DFT results

We ran r2SCAN+rVV10 on Ba3Sb [Pnma] and found that its shear modulus is 9.8 GPa, its Young's modulus is 24.5 GPa, its Poisson ratio is 0.24, its density is 4.57 g/cm³, its hydrostatic bulk modulus is 15.3 GPa and its universal anisotropy index is 0.55.
We ran r2SCAN+rVV10 on Ca3ScSe8Y3 [R-3m] and found that its shear modulus is 39.1 GPa, its Young's modulus is 96.5 GPa, its Poisson ratio is 0.23, its density is 4.61 g/cm³, its hydrostatic bulk modulus is 60.4 GPa and its universal anisotropy index is 0.81.